First-principles data

RbU2Se6 (space group Immm) was studied in DFT-r2SCAN, where its net moment equals 4.14 μB per formula unit.
Within r²SCAN+rVV10, Th2PoTe (space group Fm-3m) is found to have a net moment of 0.00 μB per formula unit.